Calculated properties

r2SCAN+rVV10 run on monoclinic Tl2ReI2Cl4 [C2/m] finished: formation energy relative to the convex hull = 16 meV atom⁻¹, cohesive energy Ec = 3.20 eV per atom, calculated density = 6.12 g/cm^3, formation energy with SOC = -0.831 eV per atom
r2SCAN+rVV10 run on orthorhombic PbPr3Te2 [Immm] finished: ΔEf = -1.5 eV per atom
r²SCAN run on ZnPt2AuO6 [Cmmm] finished: ΔEf = -0.7 eV per atom
r²SCAN run on orthorhombic PdPtP [Pnma] finished: absorption cross section per unit volume of a small sphere in water from 400 to 700 nm = 15 μm²/μm³, absorption cross section per unit volume of a small sphere in water from 700 to 1350 nm = 4.6 μm²/μm³
r2SCAN+rVV10 run on orthorhombic TiGeSe4 [Cmc21] finished: ΔEf = -0.8 eV per atom
r²SCAN run on lithium-intercalated graphite (LiC6) finished: plasma frequency = 5.89 eV, root-mean-square Fermi velocity = 8.58 ×10⁵ m/s, ρ0 × λ = 12.7 ×10⁻¹⁶ Ω m², ωp,min = 2.79 eV, largest principal plasma frequency = 6.94 eV, ρ0λ along the best axis = 9.47 ×10⁻¹⁶ Ω m² [experiment: plasma energy = 5.5 eV (in the basal plane, optical reflectance)]
r2SCAN + spin-orbit coupling run on 2H-MoSe2 [P63/mmc] (remark: The undoped crystal's own electrons and holes change the coefficient by 10 μV/K or more up to 10¹⁸ per cm³ at 900 K, and the second set's often at heavier doping and lower temperature too. Those values hang on the gap, and on giving electrons and holes the same relaxation time. r2SCAN usually makes a gap too narrow. HSE06 gives these bands a gap of 1.37 eV) finished: undoped Seebeck coefficient at 600 K = -192 uV/K, undoped Seebeck coefficient at 900 K = -110 uV/K
r2SCAN+U run on tetragonal Tl2PbNpF8 [I-4m2] finished: Np–F nearest-neighbor distance = 2.29 Å, Pb–F nearest-neighbor distance = 2.60 Å, Tl–F nearest-neighbor distance = 2.76 Å